a fit to the RPA's screening (on r2SCAN's bands) predicts that CaBe2F6 in P2, no. 3 has a screening wave vector of 1.50 Å⁻¹. a fit to the RPA's screening (on r2SCAN's bands) gives LiSrSb in Pnma, no. 62 a screening wave vector of 1.14 Å⁻¹. a fit to the RPA's screening (on r2SCAN's bands) predicts that Rb2SeCl6 in Fm-3m, no. 225 has a screening wave vector of 1.25 Å⁻¹. a fit to the RPA's screening (on r2SCAN's bands) gives Na2CdSiS4 in I-4, no. 82 a screening wave vector of 1.18 Å⁻¹. a fit to the RPA's screening (on r2SCAN's bands) gives cotunnite-type PbBr2 in Pnma, no. 62 a screening wave vector of 1.19 Å⁻¹. a fit to the RPA's screening (on r2SCAN's bands) predicts that BaSb2S4 in Imm2 has a screening wave vector of 1.19 Å⁻¹. a fit to the RPA's screening (on r2SCAN's bands) gives Bi2HgSe2Cl4 in C2/m, no. 12 a screening wave vector of 1.21 Å⁻¹. a fit to the RPA's screening (on r2SCAN's bands) gives SbAsO4 in P21/m, no. 11 a screening wave vector of 1.29 Å⁻¹. a fit to the RPA's screening (on r2SCAN's bands) predicts that Ca3LaSbTe3 in Pmma, no. 51 has a screening wave vector of 1.17 Å⁻¹. a fit to the RPA's screening (on r2SCAN's bands) gives wurtzite BeS in P63mc, no. 186 a screening wave vector of 1.33 Å⁻¹. a fit to the RPA's screening (on r2SCAN's bands) gives defect chalcopyrite HgAl2Se4 in I-4, no. 82 a screening wave vector of 1.19 Å⁻¹. a fit to the RPA's screening (on r2SCAN's bands) predicts that Li2CdCl4 in Imma, no. 74 has a screening wave vector of 1.28 Å⁻¹. a fit to the RPA's screening (on r2SCAN's bands) predicts that Ga6S7 in P3m1 has a screening wave vector of 1.21 Å⁻¹. a fit to the RPA's screening (on r2SCAN's bands) gives Na3SbS4 in I-43m a screening wave vector of 1.18 Å⁻¹. a fit to the RPA's screening (on r2SCAN's bands) gives Ga2S3 in Imm2, no. 44 a screening wave vector of 1.25 Å⁻¹. a fit to the RPA's screening (on r2SCAN's bands) predicts that NaGeB3 in R-3m, no. 166 has a screening wave vector of 1.28 Å⁻¹.